Computed values

r2SCAN meta-GGA predicts that TaNb14Ge (space group P4/mmm) has a Ta-5d N(E_F) per eV per Ta atom of 0.92, a Nb-4d N(E_F) per eV per Nb atom of 1.09, a Ge-4s N(E_F) per eV per Ge atom of 0.13 and a Ge-4p N(E_F) per eV per Ge atom of 0.34. r2SCAN meta-GGA gives Sc6Fe2Al (space group Immm) a Sc-3d N(E_F) per eV per Sc atom of 0.74, a Fe-3d N(E_F) per eV per Fe atom of 0.53 and an Al-3p N(E_F) per eV per Al atom of 0.22. r2SCAN meta-GGA gives Ca2InBiN (space group P4/mmm) a Ca-3d N(E_F) per eV per Ca atom of 0.065, an In-5s N(E_F) per eV per In atom of 0.19, an In-5p N(E_F) per eV per In atom of 0.15, a Bi-6s N(E_F) per eV per Bi atom of 0.019, a Bi-6p N(E_F) per eV per Bi atom of 0.13 and a N-2p N(E_F) per eV per N atom of 0.12. r2SCAN meta-GGA predicts that ScZr2AlN (space group P4/mmm) has a Sc-3d N(E_F) per eV per Sc atom of 0.69, a Zr-4d N(E_F) per eV per Zr atom of 1.00, an Al-3p N(E_F) per eV per Al atom of 0.096 and a N-2p N(E_F) per eV per N atom of 0.10. r2SCAN meta-GGA predicts that TmMgIn (space group P-62m) has a Tm-5d N(E_F) per eV per Tm atom of 0.24, an In-5s N(E_F) per eV per In atom of 0.002 and an In-5p N(E_F) per eV per In atom of 0.093. r2SCAN meta-GGA gives BaPd5P3 (space group Cmcm) a Ba-5d N(E_F) per eV per Ba atom of 0.27, a Pd-4d N(E_F) per eV per Pd atom of 0.32 and a P-3p N(E_F) per eV per P atom of 0.47. r2SCAN meta-GGA predicts that Mo2RuPd (space group I4/mmm) has a Mo-4d N(E_F) per eV per Mo atom of 0.58, a Ru-4d N(E_F) per eV per Ru atom of 0.47 and a Pd-4d N(E_F) per eV per Pd atom of 0.15. r²SCAN+rVV10 gives LaGa2Bi (space group P4/mmm) a La-5d N(E_F) per eV per La atom of 0.30, a La-4f N(E_F) per eV per La atom of 0.098, a Ga-4s N(E_F) per eV per Ga atom of 0.048, a Ga-4p N(E_F) per eV per Ga atom of 0.23, a Bi-6s N(E_F) per eV per Bi atom of 0.026 and a Bi-6p N(E_F) per eV per Bi atom of 0.20. r2SCAN meta-GGA predicts that CaRh3Si2 (space group P6/mmm) has a Ca-3d N(E_F) per eV per Ca atom of 0.14, a Rh-4d N(E_F) per eV per Rh atom of 0.34 and a Si-3p N(E_F) per eV per Si atom of 0.26. r2SCAN meta-GGA predicts that LiEu2 (space group I4/mmm) has a Eu-5d N(E_F) per eV per Eu atom of 0.90 and a Eu-4f N(E_F) per eV per Eu atom of 0.46. r2SCAN meta-GGA predicts that Ti3FeRh2Al3 (space group P-62m) has a Ti-3d N(E_F) per eV per Ti atom of 0.57, a Fe-3d N(E_F) per eV per Fe atom of 0.28, a Rh-4d N(E_F) per eV per Rh atom of 0.32 and an Al-3p N(E_F) per eV per Al atom of 0.19. r2SCAN meta-GGA predicts that W2Ni5Pt5 (space group C2/m) has a W-5d N(E_F) per eV per W atom of 0.87, a Ni-3d N(E_F) per eV per Ni atom of 0.84 and a Pt-5d N(E_F) per eV per Pt atom of 0.42. r²SCAN+rVV10 predicts that Sb3TeS6 (space group P21/m) has a Sb-5s N(E_F) per eV per Sb atom of 0.001, a Sb-5p N(E_F) per eV per Sb atom of 0.017, a Te-5s N(E_F) per eV per Te atom of 0.012, a Te-5p N(E_F) per eV per Te atom of 0.19 and a S-3p N(E_F) per eV per S atom of 0.023. r2SCAN meta-GGA gives Pr5Sn4 (space group Pnma) a Pr-5d N(E_F) per eV per Pr atom of 0.59, a Sn-5s N(E_F) per eV per Sn atom of 0.012 and a Sn-5p N(E_F) per eV per Sn atom of 0.20. r2SCAN meta-GGA predicts that Ag5Au2Ga2 (space group C2/m) has an Ag-4d N(E_F) per eV per Ag atom of 0.055, an Au-5d N(E_F) per eV per Au atom of 0.089, a Ga-4s N(E_F) per eV per Ga atom of 0.095 and a Ga-4p N(E_F) per eV per Ga atom of 0.57. r2SCAN meta-GGA predicts that BaVN3 (space group P21/m) has a Ba-5d N(E_F) per eV per Ba atom of 0.010, a V-3d N(E_F) per eV per V atom of 0.16 and a N-2p N(E_F) per eV per N atom of 0.014.